Calculations on Ac1 Na1 O3 Pd1 (Immm) with r²SCAN yield a hole mass (along b) of 0.49 m_e, a hole mass (along a) of 2.8 m_e and a hole mass (along c) of 30 m_e.
Calculations on ordered K0.5Li0.5YO2 (Cmcm) with r²SCAN yield a hole mass (along c) of 1.7 m_e, a hole mass (along a) of 5.9 m_e and a hole mass (along b) of 13 m_e.
With r2SCAN+rVV10, we obtain for Bi1 Ca3 P1 (P4/mbm) a hole mass (in the ab plane) of 0.25 m_e and a hole mass (along c) of 0.41 m_e.
Calculations on Ca3 Ni2 O14 Si4 (C2/c) with r2SCAN+U yield a hole mass (along c) of 5.0 m_e and a hole mass (along b) of 17 m_e.
Calculations on C24H26N2O14Zn2 (P-1) with r2SCAN+rVV10 yield a hole mass (at 6° from a) of 16 m_e and a hole mass (at 12° from b) of 22 m_e.
Calculations on Na4LiIO6 (C2/m) with r²SCAN yield a hole mass (at 11° from [101]) of 2.5 m_e and a hole mass (at 10° from [10−1]) of 3.8 m_e.
With r2SCAN+rVV10, we obtain for Cs3 Mo1 Se3 (C2/m) a hole mass (at 6° from a) of 2.1 m_e, a hole mass (along b) of 3.5 m_e and a hole mass (at 6° from the normal to the ab plane) of 4.0 m_e.
Calculations on Li1 O6 P1 Pu1 (P-1) with r²SCAN yield a hole mass (at 2° from [1−1−1]) of 3.2 m_e.
Calculations on Ac1 Cu1 N4 Th2 (Cmcm) with r²SCAN yield a hole mass (along a) of 0.75 m_e, a hole mass (along c) of 2.3 m_e and a hole mass (along b) of 3.6 m_e.
With r2SCAN+U, we obtain for FeHfTaO6 (P42nm) a hole mass (in the ab plane) of 2.0 m_e and a hole mass (along c) of 2.5 m_e.
Calculations on Ba2 Eu2 O8 Pt1 Zn1 (Pnma) with r²SCAN yield a hole mass (along b) of 4.9 m_e, a hole mass (along a) of 14 m_e and a hole mass (along c) of 50 m_e.
Calculations on F3 In1 Sn1 (P21/m) with r2SCAN+rVV10 yield a hole mass (along b) of 0.26 m_e, a hole mass (at 6° from c) of 0.71 m_e and a hole mass (at 6° from the normal to the bc plane) of 8.8 m_e.
With r²SCAN, we obtain for Ag2 O7 Sr1 Ta2 (Immm) a hole mass (along c) of 1.7 m_e, a hole mass (along b) of 1.9 m_e and a hole mass (along a) of 3.7 m_e.
With r²SCAN, we obtain for ordered Ba0.5Sr1.5NH (Cm) a hole mass (at 10° from c) of 7.2 m_e, a hole mass (along b) of 7.4 m_e and a hole mass (at 10° from the normal to the bc plane) of 11 m_e.
With r²SCAN, we obtain for MgO (P3m1) a hole mass (in the ab plane) of 9.0 m_e and a hole mass (along c) of 1.2 m_e.
Calculations on MnVI4 (P2/m) with r2SCAN+U+rVV10 yield a hole mass (along b) of 1.6 m_e, a hole mass (at 2° from [10−1]) of 13 m_e and a hole mass (along [101]) of 25 m_e.
With r²SCAN, we obtain for CuSbS2 (C2/c) a hole mass (at 3° from [101]) of 0.90 m_e, a hole mass (at 7° from [10−1]) of 4.6 m_e and a hole mass (along b) of 4.7 m_e.
With r2SCAN+rVV10, we obtain for Cl5 Rb3 Zn1 (I4/mcm) a hole mass (in the ab plane) of 6.0 m_e and a hole mass (along c) of 10 m_e.
Calculations on Tl3Dy3HfS8 (R-3m) with r2SCAN+rVV10 yield a hole mass (in the ab plane) of 0.80 m_e and a hole mass (along c) of 0.20 m_e.
Calculations on LiZr2(PO4)3 (R-3c) with r²SCAN yield a hole mass (in the ab plane) of 1.6 m_e and a hole mass (along c) of 9.2 m_e.
Calculations on O22 V9 (P21) with r2SCAN+U yield a hole mass (along a) of 16 m_e and a hole mass (along b) of 18 m_e.
Calculations on SrPaNbO6 (P-31c) with r²SCAN yield a hole mass (in the ab plane) of 2.4 m_e and a hole mass (along c) of 5.9 m_e.
With r2SCAN+rVV10, we obtain for Ag1 Sc1 Te2 (P-3m1) a hole mass (in the ab plane) of 0.19 m_e and a hole mass (along c) of 0.59 m_e.
Calculations on F1 Ga1 O2 Sn1 (P4mm) with r²SCAN yield a hole mass (in the ab plane) of 1.2 m_e and a hole mass (along c) of 9.9 m_e.